[r²SCAN shifted to the HSE06 gap with spin–orbit coupling] TlK2AsBr6 (R3): refractive index at 589 nm (across c) = 2.52, refractive index at 589 nm (along c) = 2.49
[r²SCAN+U shifted to the HSE06 gap] SnNiTl2O6 (C2): refractive index at 589 nm (along b) = 2.50, refractive index at 589 nm (at 49° from a) = 2.62, refractive index at 589 nm (at 16° from c) = 2.71
[r²SCAN+rVV10 shifted to the HSE06 gap] C14H15NO5S (Cc): refractive index at 589 nm (at 23° from c) = 1.58, refractive index at 589 nm (along b) = 1.86, refractive index at 589 nm (at 63° from a) = 2.08
[r²SCAN+rVV10 shifted to the HSE06 gap] In2CuLiTe4 (I-4): refractive index at 589 nm (across c) = 3.49, refractive index at 589 nm (along c) = 3.36
[r²SCAN shifted to the HSE06 gap] AgIn(SeO4)2 (C2/m): refractive index at 589 nm (along b) = 1.81, refractive index at 589 nm (at 36° from a) = 1.81, refractive index at 589 nm (at 36° from c) = 1.88
[r²SCAN+U shifted to the HSE06 gap] Ti2MnO5 (Cmcm): refractive index at 589 nm (along a) = 2.25, refractive index at 589 nm (along b) = 2.44, refractive index at 589 nm (along c) = 2.28
[r²SCAN shifted to the HSE06 gap] ZrTlCs2OF5 (I4mm): refractive index at 589 nm (across c) = 1.64, refractive index at 589 nm (along c) = 1.75
[r²SCAN shifted to the HSE06 gap with spin–orbit coupling] Tl3OAt (P6_3/mmc): refractive index at 589 nm (across c) = 4.28, refractive index at 589 nm (along c) = 3.53